Simulation summary

crystal  case  theory  remark  unpaired-spin count for q = +2  unpaired-spin count for q = +1
NiAs-type BaO  Ce incorporated on the Ba sublattice  r2SCAN with HSE06 band edges  further charges may be stable  0.00  1